Calculated properties

[r²SCAN+rVV10] Li2ICl (P-4m2): conventional cell volume = 102.1 Å³, number of formula units Z = 1, volume per atom = 25.52 Å³